At the DFT-r2SCAN level, Ta3WRu2 (P4/mmm, #123) shows a unit cell volume (6 atoms) of 96.60 Å³ and a volume per atom of 16.10 Å³.
At the DFT-PBEsol level, TiTa (P3m1) shows a volume of the conventional unit cell of 104.5 Å³, a number of formula units Z of 3 and a volume per atom of 17.42 Å³.
At the MS1 level, Pd3Al (Pm-3m) shows a volume of the conventional unit cell (4 atoms) of 57.09 Å³.
At the r2SCAN+rVV10 level, Ca6PdSi2 (P-62m, #189) shows a volume of the conventional unit cell of 244.9 Å³ and a number of atoms in the cell of 9.
According to SOGGA, SbTeS (P-1) has a unit cell volume (Z = 2) of 162.0 Å³.
At the DFT-r2SCAN level, YScSe3 (Pnma) shows a volume of the unit cell of 486.0 Å³ and a number of formula units Z of 4.
At the DFT-PBEsol level, indium orthoniobate (InNbO4) (P-4m2, #115) shows a unit cell volume (6 atoms) of 66.92 Å³.
At the MACE-MPA-0 (machine-learned potential) level, GaAl6As6Sb (R3m, #160) shows a cell volume V (hexagonal axes) of 1016 Å³ and a number of atoms in the cell of 42.
According to DFT-PBE, beta-AgMgSb (P4/nmm, #129) has a cell volume V (Z = 2) of 136.9 Å³.
At the MACE-MPA-0 (machine-learned potential) level, PtPdNi2Si4 (Pm, #6) shows a unit cell volume of 108.3 Å³ and a number of atoms in the cell of 8.
According to DFT-r2SCAN, Zr2Ta2AgAu (P4mm, #99) has a volume of the conventional unit cell of 115.0 Å³, a number of formula units Z of 1 and a volume per atom of 19.16 Å³.
According to PET-OMat-S+D3(BJ) (machine-learned potential), ordered CdSn0.5Ge0.5P2 (Fmm2, #42) has a conventional cell volume (32 atoms) of 759.0 Å³.
At the DFT-r2SCAN level, Rb2NaSmCl6 (Fm-3m, #225) shows a cell volume V (Z = 4) of 1233 Å³.
At the DFT-PBE level, LuBN2 (R-3m, #166) shows a unit cell volume (hexagonal axes) of 161.9 Å³ and a number of atoms in the cell of 12.
At the r2SCAN+SOC level, Hf2W3VC6 (P3m1, #156) shows a volume of the conventional unit cell of 128.9 Å³, a number of formula units Z of 1 and a volume per atom of 10.74 Å³.
According to Stillinger-Weber (force field), Hg8S3Se3Te2 (P3m1) has a cell volume V of 450.4 Å³, a number of formula units Z of 1 and a volume per atom of 28.15 Å³.